Calculated properties

| crystal | symmetry | functional | result |
|---|---|---|---|
| TaCo | Pmma | WC | unit cell volume 54.77 Å³; number of atoms in the cell 4; volume per atom 13.69 Å³ |
| La₂AuCu | Fm-3m | DFT-PBEsol | unit cell volume (16 atoms) 393.5 Å³; volume per atom 24.60 Å³ |
| Cs₂O₂ | Immm | r2SCAN+rVV10 | unit cell volume (Z = 2) 203.4 Å³ |
| U3Zr6C7N2 | P-31m | DFT-r2SCAN | unit cell volume 245.3 Å³; number of atoms in the cell 18 |
| Pb₂MoWO₈ | I-4 | DFT-PBEsol | unit cell volume (24 atoms) 354.1 Å³ |
| W₂Co | I4/mcm | SevenNet-l3i5 (machine-learned potential) | unit cell volume 170.1 Å³; number of atoms in the cell 12 |
| SnGeBi₄Te₈ | C2/m | rev-vdW-DF2 | unit cell volume 931.1 Å³; number of atoms in the cell 28; volume per atom 33.25 Å³ |
| K₃SbS₂F₄ | P1 | r2SCAN+rVV10 | unit cell volume (Z = 2) 428.6 Å³ |
| TaHfSi₂P₂ | P4mm | AM05 | unit cell volume (6 atoms) 92.54 Å³ |
| In2TiTeO8 | P2 | DFT-r2SCAN | unit cell volume (Z = 1) 140.4 Å³ |
| MgCo5O6 | Cm | DFT-PBE | unit cell volume 284.8 Å³; number of formula units Z 2 |
| Mn₄SeTe₃ | P-6m2 | MACE-MPA-0 (machine-learned potential) | unit cell volume 183.1 Å³; number of formula units Z 1 |